Computed values

| Crystal | Symmetry | Theory | Volume of the conventional unit cell [Å³] | Number of formula units Z |
|---|---|---|---|---|
| monoclinic CdHgZn6Se8 | Cm, No. 8 | PBE | 806.0 | 2 |